With r²SCAN, we obtain for Ni2 Sc1 Zn1 (Fm-3m, No. 225) an imaginary part of the interband dielectric function at 3 eV of 8.6 and an imaginary part of the interband dielectric function at 5 eV of 7.4.
Calculations on Cu8Se3S3 (R-3m) with r²SCAN yield an imaginary part of the interband dielectric function at 0.5 eV of 51, an imaginary part of the interband dielectric function at 0.75 eV of 67, an imaginary part of the interband dielectric function at 1 eV of 29, an imaginary part of the interband dielectric function at 1.25 eV of 13, an imaginary part of the interband dielectric function at 1.5 eV of 2.6 and an imaginary part of the interband dielectric function at 2 eV of 1.1.
Calculations on Pd2 Pt5 Ti1 (Pbam, No. 55) with r²SCAN yield an imaginary part of the interband dielectric function at 3 eV of 16 and an imaginary part of the interband dielectric function at 5 eV of 5.6.
With r²SCAN, we obtain for B2 Eu1 Rh3 (P6/mmm, No. 191) an imaginary part of the interband dielectric function at 0.5 eV of 67, an imaginary part of the interband dielectric function at 0.75 eV of 33, an imaginary part of the interband dielectric function at 1 eV of 23, an imaginary part of the interband dielectric function at 1.25 eV of 21, an imaginary part of the interband dielectric function at 1.5 eV of 19 and an imaginary part of the interband dielectric function at 2 eV of 19.